DFT results

r2SCAN run on La2Mg16Ag in R3m finished: V/N = 24.2 Å3/atom
r2SCAN run on Ca3UO6 in P21/c finished: 46 component of the elastic stiffness tensor in Voigt notation = -2.0 GPa
r2SCAN+rVV10 run on non-crystalline Si0.62Mg0.38O0.57N0.7 (remark: a learned potential made the glass; this method failed its lab check; its conductivities tend to be low) finished: κAF(300 K) = 1.24 W/m-K, 300 K thermal diffusivity = 0.556 mm²/s
r2SCAN run on clinopyroxene CaZnGe2O6 (110) surface in C2/c, terminated by O over ZnO finished: filled surface-state position with respect to the VB maximum = 0.18 eV, direction-averaged surface stress (tensile positive) = 1.3 N/m
r2SCAN run on MnRh4Sn2 in R-3m finished: n(Mn 3d) per atom summed over filled states = 5.5, DOS-weighted average of E − EF over occupied Mn 3d states = -2.86 eV, n(Rh 4d) per atom summed over filled states = 8.5, DOS-weighted average of E − EF over occupied Rh 4d states = -2.29 eV, n(Sn 5s) per atom summed over filled states = 1.3, DOS-weighted average of E − EF over occupied Sn 5s states = -8.21 eV
r2SCAN run on TaGaAs in P4/nmm finished: E_form = -0.39 eV/atom
r2SCAN run on Li2AlO(BO3) in P21/c, absolute temperature 600 K finished: median mean free path of heat carriers = 19 nm, median velocity of the phonons responsible for heat conduction = 3.9 km/s, median lifetime of the phonons responsible for heat conduction = 4.2 ps
r2SCAN run on orthorhombic ZnSb finished: electron DOS effective mass = 0.61 m_0, effective density of states for electrons at T = 300 K = 1.2e+19 cm⁻³, energy separation to the next conduction band = 0.19 eV, hole effective mass mp* = 0.21 m_0, hole density-of-states effective mass = 0.38 m_0, effective density of states for holes at T = 300 K = 5.9e+18 cm⁻³ [experiment: hole mass = 0.53 m_e (orthorhombic)]
r2SCAN with HSE06 band edges run on PtSn on amorphous SiO2 (remark: a learned potential made the glass; doubtful) finished: Schottky barrier to the valence band = 4.763 eV
rev-vdW-DF2 run on Sr2CaBr6 in C2/m, +1.5% uniaxial strain along [001], other dimensions held finished: strain energy per atom = 0.844 meV atom⁻¹, uniaxial stress (+ tensile, − compressive) = 0.529 GPa
LDA run on cubic perovskite BaMoO3 in Pm-3m, uniaxial strain ∥ [111]: -3% finished: DOS within ~0.2 eV of EF = 0.375 states/eV per atom
r2SCAN+U+rVV10 run on Rb2WBr5Cl in Fmm2 finished: calculated minimum direct band gap = 1.46 eV, calculated energy gap including spin-orbit interaction = 1.47 eV
r2SCAN+rVV10 run on AgTe2 in Pa-3 finished: modulus of elasticity in shear = 17 GPa, elastic modulus (E) = 46 GPa
r2SCAN run on Y2MgCo5B2 in P4/mbm finished: plasma frequency = 2.79 eV, √⟨v_F²⟩ = 2.80 ×10⁵ m/s, product of resistivity and mean free path = 19.0 ×10⁻¹⁶ Ω m², plasma frequency along the direction where it is lowest = 2.21 eV, highest plasma frequency ωp in any direction = 3.69 eV, product of resistivity and electron mean free path along the most favourable axis = 11.2 ×10⁻¹⁶ Ω m²
r2SCAN run on WNi14Zn in P4/mmm finished: W 5d contribution to N(EF) in states per eV per W atom = 0.60, Ni 3d contribution to N(EF) in states per eV per Ni atom = 0.94, Zn 3d contribution to N(EF) in states per eV per Zn atom = 0.007
HSE06 run on Al5N3O3 in Pmm2 finished: calculated Eg = 5.04 eV
r2SCAN run on RuO2 in P42/mnm, dilute hafnium atom occupying a ruthenium lattice site (Hf_{Ru}) (remark: with a chemical potential of -1.38 eV for the replaced atom) finished: solution enthalpy referenced to the pure solute element = -8.17 eV
r2SCAN run on ZrCoRuIn in F-43m finished: B0 = 154 GPa
r2SCAN+U shifted to the HSE06 gap run on BiCoTeO6 in P-31c finished: refractive index for 589 nm light polarised normal to the c axis = 2.35, RI at 589 nm (along c) = 2.31
r2SCAN+SOC run on ordered W0.8Mo0.2C in P-6m2 finished: E_form = -0.21 eV/atom
r2SCAN+rVV10 run on ordered Mg0.25Cd0.75Cl2 in R-3m finished: E_exf = 11.8 meV Å⁻², E_exf per atom = 49 meV atom⁻¹, monolayer ionization energy = 8.34 eV, χ (monolayer) = 3.51 eV, layer thickness between outermost atomic planes = 2.92 Å
r2SCAN run on Cu2BeSnSe4 in I-4 finished: electron Fröhlich parameter αe = 0.110, electron polaron binding energy = 3.3 meV, polaron mass for electrons = 0.10 m_0, hole Fröhlich coupling constant = 0.308, polaronic binding energy of a hole = 9.2 meV, average longitudinal optical (LO) phonon energy = 30 meV
LDA run on Hg3Cd5S7Se in P3m1, same cell size and shape as Hg3Zn5S7Se (remark: doubtful: the gap is so narrow that the bands may be crossed or inverted) finished: calculated Eg = 0.10 eV
r2SCAN+rVV10 run on CuCd2GaTe4 in I-42m finished: κph,a (300 K, r2SCAN BTE) = 4.53 W/m-K, r2SCAN lattice thermal conductivity κL in the b direction at 300 K from the phonon Boltzmann equation = 4.53 W/m-K, c-axis phonon thermal conductivity κph at T = 300 K (Boltzmann transport equation, r²SCAN meta-GGA) = 3.80 W/m-K, phonon MFP at 50% of cumulative κL at 300 K from the Boltzmann transport equation with r2SCAN = 94.3 nm, r2SCAN-BTE orientationally averaged lattice thermal conductivity at 300 K in the isotopically pure limit = 4.34 W/m-K, four-phonon contribution to the total scattering rate of heat-carrying phonons at 300 K (BTE, r2SCAN) = 19.0 %
r2SCAN with spin–orbit coupling run on CaTi(BO3)2 in R-3 finished: spin splitting ΔEVB = 0.00 meV, linear-in-k valence-band spin-splitting parameter = 0.00 eV Å, CB spin splitting = 0.00 meV, k-linear conduction-band spin-splitting coefficient = 0.00 eV Å
SCAN run on MgZn5Se2Te4 in P3m1 finished: hole conductivity effective mass (directional harmonic mean) = 0.319 m_0
r2SCAN with spin–orbit coupling run on Ca4Bi2O9 in P-3c1, p-type carriers finished: thermoelectric power at 600 K and a carrier density of 1e+18 cm⁻³ = 790 μV K⁻¹, thermoelectric power at 600 K and a carrier density of 1e+19 cm⁻³ = 592 μV K⁻¹, thermoelectric power at 600 K and a carrier density of 1e+20 cm⁻³ = 394 μV K⁻¹, thermoelectric power at 600 K and a carrier density of 1e+21 cm⁻³ = 200 μV K⁻¹
r2SCAN run on La2Ni2Cu in P4/mbm finished: imaginary dielectric function ε2 (interband only) at 3 eV = 12, imaginary dielectric function ε2 (interband only) at 5 eV = 6.9
HSE06 run on ZrGe0.25Si0.75O4 in I41/a, configurationally random alloy finished: calculated Eg = 5.96 eV
r2SCAN run on PdPtB in Pmn21 finished: real part of the dielectric function at 633 nm = 8.3, imaginary relative permittivity (2nk) at 633 nm = 17
r2SCAN run on Er2Be2GeO7 in P-421m, absolute temperature 600 K finished: median mean free path of heat carriers = 28 nm, median velocity of the phonons responsible for heat conduction = 3.3 km/s, median lifetime of the phonons responsible for heat conduction = 6.9 ps
LDA run on CaCoNiGe2 in I-4m2, biaxial ε∥ = -3%, (001) plane finished: V/N = 15.0 Å3/atom